Computed values

Crystal & Symmetry & System & Functional & Result & experiment \\
\hline
roquesite (CuInS2) & - & at 3 GPa & PET-MAD-S 1.6 (machine-learned potential) & mean phonon thermal conductivity κph at a temperature of 300 K 5.816 W m⁻¹ K⁻¹; lattice thermal conductivity perpendicular to the c axis at room temperature 5.539 W m⁻¹ K⁻¹; lattice thermal conductivity in the c direction at room temperature 6.371 W m⁻¹ K⁻¹; average κL at room temperature (isotopically pure) 5.841 W m⁻¹ K⁻¹ & CuInS2 (chalcopyrite, I-42d) at ambient pressure: thermal conductivity = 0.037 W/(cm K) \\
Al2PSb & Pmc21 & - & PET-MAD-S 1.6 (machine-learned potential) & mean phonon thermal conductivity κph at a temperature of 300 K 28.11 W m⁻¹ K⁻¹; average κL at room temperature (isotopically pure) 28.56 W m⁻¹ K⁻¹ & - \\